First-principles data

TaC2 in P6/mmm
functional: DFT (r2SCAN)
volume: 9.1 Å³ per atom